Calculated properties

formula; space group; theory; remark; enthalpy of formation [eV per atom]; experiment
Ba₂Bi₂O₇; Imma; DFT (r2SCAN); -; -1.83; -
YRh; Pnma; DFT (r2SCAN); -; -0.80; YRh (Pm-3m): formation enthalpy = -152 kJ/mol (298 K, high temperature calorimetry)
MgAgBi; F-43m; PET-OMAD-S (machine-learned potential); -; -0.15; -
MgSiN₂ (magnesium silicon nitride); R3̄m; rev-vdW-DF2; doubtful: it includes the strain energy of another functional's geometry; -1.03; -